Calculated properties

Q: What does DFT-LDA give for MnTe2 (space group Pa-3) (remark: other calculations of this phase find no net moment)?
A: The magnetic moment per formula unit is 3.15 μB.

Task: estimate the r²SCAN+rVV10 result for orthorhombic Al4 Ho3 Pt4 (space group Immm, #71) (remark: 4f moments left out).
Answer: magnetic moment per formula unit 0.00 μB

Task: estimate the GGA-PBEsol result for rhombohedral Al2 Co3 Se6 (space group R3, #146) (remark: another spin order may be lower).
Answer: magnetic moment per formula unit 4.71 μB

Q: What does GGA-PBE give for tetragonal Ca1 O6 Ru2 Sr1 (space group P4/mmm, #123) (remark: another spin order may be lower)?
A: The magnetic moment per formula unit is 4.03 μB.

Task: estimate the OFR2 result for 2-manganese tetraphosphide (space group P-1, #2).
Answer: magnetic moment per formula unit 0.00 μB

Q: What does WC give for rhombohedral Fe1 Ir4 (space group R-3m, #166) (remark: another spin order may be lower)?
A: The magnetic moment per formula unit is 2.48 μB.

Task: estimate the r²SCAN result for cubic Cu3 La3 Sb4 (space group I-43d, #220).
Answer: magnetic moment per formula unit 0.00 μB

Task: estimate the r²SCAN result for orthorhombic Ba2 Cs1 F5 (space group Imm2, #44).
Answer: magnetic moment per formula unit 0.00 μB

Q: What does r²SCAN+rVV10 give for orthorhombic Cs7 I3 O2 (space group Cmmm, #65)?
A: The magnetic moment per formula unit is 0.00 μB.

Q: What does r²SCAN give for Ti4MoC5 (space group R-3m)?
A: The magnetic moment per formula unit is 0.00 μB.

Task: estimate the GGA-PBEsol result for monoclinic Co5 Pd2 (space group C2/m, #12) (remark: another spin order may be lower).
Answer: magnetic moment per formula unit 9.29 μB

Q: What does PBEsol+SOC give for tetragonal Ir2 Tl1 U2 (space group P4/mbm, #127) (remark: another spin order may be lower)?
A: The magnetic moment per formula unit is 1.45 μB.

Q: What does r²SCAN give for cubic Co1 Ta2 (space group Fd-3m, #227) (remark: the magnetic order is undecided)?
A: The magnetic moment per formula unit is 1.7 μB.

Q: What does GGA-PBEsol give for tetragonal Cs2 Cu1 O2 (space group I4/mmm, #139) (remark: other calculations of this phase find no net moment)?
A: The magnetic moment per formula unit is 1.0 μB.

Task: estimate the r²SCAN+SOC result for orthorhombic Al1 Ni1 O4 (space group Pmmm, #47) (remark: another spin order may be lower).
Answer: magnetic moment per formula unit 1.12 μB

Task: estimate the r²SCAN result for trigonal Al3 N7 Ti4 (space group P3m1, #156).
Answer: magnetic moment per formula unit 0.00 μB

Task: estimate the r²SCAN+rVV10 result for rhombohedral Br1 Ca2 P1 (space group R-3m, #166).
Answer: magnetic moment per formula unit 0.00 μB

Task: estimate the r²SCAN result for rhombohedral C3 Ta3 W1 (space group R-3m, #166).
Answer: magnetic moment per formula unit 0.00 μB

Task: estimate the r²SCAN result for orthorhombic Al1 Mn6 W1 (space group Pmmm, #47).
Answer: magnetic moment per formula unit 1.88 μB

Q: What does r²SCANh give for tetragonal sulfur diiodide (space group P42nm, #102)?
A: The magnetic moment per formula unit is 0.00 μB.

Task: estimate the r²SCAN result for Cu2Co3In3 (space group P-62m) (remark: another spin order may be lower).
Answer: magnetic moment per formula unit 4.75 μB

Task: estimate the AM05 result for tetragonal Ca1 Co1 Ni1 P2 (space group I-4m2, #119) (remark: other calculations of this phase find no net moment).
Answer: magnetic moment per formula unit 0.54 μB

Task: estimate the r²SCAN+D4 result for 1T-TaS2 (space group P-3m1).
Answer: magnetic moment per formula unit 0.00 μB

Task: estimate the r²SCAN+rVV10 result for tetragonal Be4 Mn1 Ni3 (space group P4/mmm, #123).
Answer: magnetic moment per formula unit 0.00 μB